DFT results

r²SCAN run on Ca4HoO(BO3)3 (Cm) (remark: without LO-TO splitting) finished: highest phonon wavenumber at q = 0 (without LO–TO splitting) = 1358 cm^-1
PBEsol run on Ca2PdCuP2 (P-6m2) (remark: without LO-TO splitting) finished: highest phonon wavenumber at q = 0 (without LO–TO splitting) = 351 cm^-1